Simulation summary

LaP2 in Cc was studied in r2SCAN + SOC (remark: The undoped crystal's own electrons and holes change the coefficient by 10 μV/K or more up to 10¹⁸ per cm³ at 600 K and up to 10¹⁹ at 900 K, and the second set's often at heavier doping and lower temperature too. Those values, of which some even have their sign reversed, hang on the gap, and on giving electrons and holes the same relaxation time. r2SCAN usually makes a gap too narrow. HSE06 gives these bands a gap of 1.02 eV), where its undoped Seebeck coefficient (best conducting, 600 K) equals -376 μV/K, its undoped Seebeck coefficient (best conducting, 900 K) equals -368 μV/K, its undoped Seebeck coefficient (second, 600 K) equals -428 μV/K, its undoped Seebeck coefficient (second, 900 K) equals -373 μV/K, its undoped Seebeck coefficient (third, 600 K) equals -274 μV/K and its undoped Seebeck coefficient (third, 900 K) equals -327 μV/K.

In experiments on NbS2 (phase not stated), the formation enthalpy is -356 kJ/mol (298.15 K). NbS2 in R-3m was studied in RPA@r2SCAN, where its formation energy equals -1.18 eV per atom.

Within HSE06 hybrid DFT, BrCa2FO in C2/m is found to have a computed band gap of 5.16 eV.

Cd3STe3Zn in Cm was studied in HSEsol+SOC, where its volume equals 29.8 Å³ per atom.

Within r2SCAN meta-GGA, Zr2RuPtBi2 in I-42d is found to have a mean phonon frequency (Zr) of 169 cm-1, a mean phonon frequency (Ru) of 173 cm-1, a mean phonon frequency (Pt) of 113 cm-1 and a mean phonon frequency (Bi) of 111 cm-1.

Within r2SCAN meta-GGA, AsGa3PSb in C2221 is found to have a volume of 23.7 Å³ per atom.

N2S3Y4 in C2/m (at 600 K) was studied in r2SCAN meta-GGA, where its cubic forces at classical thermal displacements percent of harmonic equals 20, its four phonon percent of heat carrying phonons scattering equals 11 and its tunnelling percent of conductivity equals 5.

Within r2SCAN meta-GGA, Na5O4PTe in P4/nmm is found to have a computed smallest direct gap of 3.332 eV.

The boron interstitial (B_{i}) in monoclinic HfO2 in P21/c was studied in r2SCAN with HSE06 band edges (remark: further charges may be stable), where its zero phonon line (hole capture at charge -1) equals 4.74 eV and its emission width at 300 K (hole capture at charge -1) equals 0.64 eV.

CdH4KRb in Cmcm was studied in r2SCAN shifted to the HSE06 gap, where its refractive index at long wavelengths equals 1.69, its electronic permittivity equals 2.86, its refractive index at 589 nm equals 1.74, its birefringence at long wavelengths equals 0.014, its birefringence at 589 nm equals 0.015 and its Abbe number equals 22.

Al9NiSr in P63/mmc was studied in r2SCAN meta-GGA, where its permittivity at 633 nm (ε1) equals -11 and its permittivity at 633 nm (ε2) equals 38.

Within r2SCAN+U, Ag2F4Ni in Pbam is found to have a net magnetic moment of 0.00 μB per atom.

GePt2 in P-62m (on the lattice of Ni2Ge) was studied in DFT (PBEsol), where its resistivity from phonons at 300 K (in the basal plane) equals 12.37 μΩ cm, its resistivity from phonons at 300 K (along c) equals 6.433 μΩ cm, its electron-phonon coupling constant λ equals 0.203 and its electrons' mean free path at 300 K equals 19.86 nm.

Within r2SCAN meta-GGA, Fe2Ge2Sr in C2/m is found to have an elastic constant (C11) of 117 GPa, an elastic constant (C12) of 38.9 GPa, an elastic constant (C13) of 36.2 GPa, an elastic constant (C22) of 140 GPa, an elastic constant (C23) of 35.9 GPa and an elastic constant (C33) of 134 GPa.

MgO3Zr in R-3 (on the lattice of MgTiO3) was studied in DFT (PBEsol), where its computed smallest direct gap equals 4.560 eV.

Within r2SCAN meta-GGA, B6NbTi2 in P6/mmm is found to have a reflectance (450 nm) of 50 %, a reflectance (550 nm) of 53 %, a reflectance (633 nm) of 54 % and a reflectance (650 nm) of 54 %.